DFT-PBEsol predicts that RhLuGe (space group Pnma, no. 62) has a density of 11.14 g/cm3 and a density of states at the Fermi level of 0.37 per eV per atom.

SevenNet-0 (machine-learned potential) predicts that WNb2 (space group P-3m1) has an average volume per atom of 17.5 Å^3/atom.

DFT-PBEsol gives ZnHg2Te3 (space group P3m1, no. 156) a formation energy per atom of -0.21 eV per atom.

r²SCAN+U+rVV10 gives RbNiWCl6 (space group P-6m2) an average volume per atom of 28.1 Å^3/atom.

DFT (r2SCAN) predicts that AlHTe (space group Cmc21, no. 36) has a density of 3.63 g/cm3 and an E_coh per atom of 3.04 eV per atom.

an optimally tuned hybrid (PBE-based, with a spin-orbit correction) predicts that IrSBr5 (space group P-1, no. 2) has a min. direct gap minus Eg (optimally tuned hybrid DFT) of 0.06 eV.

PET-OMAD-S (machine-learned potential) gives GaAl3As4 (space group R3m) an isotropic shear modulus μ (Hill approximation) of 36.32 GPa, a VRH-averaged elastic modulus E of 92.19 GPa, a second-order elastic constant C11 of 122.9 GPa, a second-order elastic constant C12 of 42.68 GPa, a second-order elastic constant C13 of 34.23 GPa and a second-order elastic constant C33 of 130.5 GPa.

r²SCAN+rVV10 gives K2NiF4-type SnBa2O4 a formation energy per atom of -2.70 eV per atom.

PET-OMAD-S (machine-learned potential) predicts that Zr2VCN2 (space group I4mm) has an isotropic shear modulus μ (Hill approximation) of 140.3 GPa, a VRH-averaged elastic modulus E of 351.9 GPa, a second-order elastic constant C11 of 426.8 GPa, a second-order elastic constant C12 of 185.4 GPa, a second-order elastic constant C13 of 101.7 GPa and a second-order elastic constant C33 of 513.5 GPa.

DFT-PBE predicts that Li2CN2 (space group I4/mmm, no. 139) has a magnetization M of 0.00 μ_B/atom.

hybrid DFT (HSE06) predicts that CrCsBr3 (space group Cmcm, no. 63) has a theoretical band gap Eg of 2.32 eV.

rev-vdW-DF2 predicts that Ge2As (space group R-3m, no. 166) has a formation energy per atom of 0.01 eV per atom.

hybrid DFT (HSE06) gives Cu3PaS4 (space group P-43m) a theoretical minimum direct energy gap of 1.52 eV.

MACE-MPA-0 (machine-learned potential) predicts that Ru2GeTa (space group P4/mmm) has an average volume per atom of 14.9 Å^3/atom.

r²SCAN+U predicts that AcNiO3 (space group Pm-3m, no. 221) has a magnetization M of 0.20 μ_B/atom.

DFT (r2SCAN) gives Ti2BaP2O (space group P4/mmm, no. 123) a magnetization M of 0.00 μ_B/atom.

DFT-PBEsol gives CuRu2Ti (space group P4/mmm, no. 123) a softest optical mode frequency at q = 0 (negative if unstable) of 65.33 cm⁻¹.

WC gives epsilon-TiH2 (space group I4/mmm) (remark: doubtful) an average electron speed at the Fermi level of 2.417 10⁵ m/s.

hybrid DFT (HSE06) predicts that CsRb2I6Br (space group Cm) has a theoretical minimum direct energy gap of 2.52 eV.

WC predicts that rock-salt TiC (space group Fm-3m, no. 225) has a density of states within about 0.2 eV of the Fermi energy of 0.149 states/eV per atom, an isotropically averaged Drude plasma energy of 3.587 eV and a ⟨ρλ⟩ (orientational average) of 23.61 10⁻¹⁶ Ω m².

HSE06+D3(BJ) gives half-Heusler ZnLiAs a theoretical minimum direct energy gap of 1.602 eV. In experiments on it, the band gap is 1.5 eV (direct).

DFT-PBE gives CoVB3 (space group Cmcm, no. 63) a density of 6.04 g/cm3, an E_coh per atom of 6.45 eV per atom and a density of states at the Fermi level of 0.36 per eV per atom.

rev-vdW-DF2 predicts that Y2PCl2 (space group R-3m, no. 166) has a density of 3.80 g/cm3, an E_compound − E_competing phases of -67 meV atom⁻¹ and a density of states at the Fermi level of 0.25 per eV per atom.

revPBE predicts that Ni2B (space group I4/mcm, no. 140) has a theoretical band gap Eg of 0.00 eV. Experimentally, it has a band gap of 0 eV (metallic, no gap).